crystal  space group  theory  result
hcp Al  P6<sub>3</sub>/mmc  PBEsol  cell volume 32.64 Å³; number of atoms in the cell 2
ZrTi<sub>2</sub>SnS<sub>8</sub>  P2  r2SCAN+D3(BJ)  cell volume (12 atoms) 253.1 Å³